{"formula": "GeZnO2", "sg": "P21/m", "xc": "rVV10", "cell volume [Å³]": 107.8, "number of atoms in the cell": 8}
{"formula": "Ni3BiO6", "sg": "Pc, No. 7", "xc": "r²SCAN+U+rVV10", "cell volume V [Å³]": 415.6, "number of formula units Z": 4}
{"formula": "NbON", "sg": "Pmmn", "xc": "r²SCAN+D4", "cell volume (Z = 2) [Å³]": 72.18}
{"formula": "baddeleyite-type TiO2", "sg": "P21/c", "xc": "MACE-MPA-0+D3(BJ) (machine-learned potential)", "unit cell volume [Å³]": 116.1, "number of formula units Z": 4}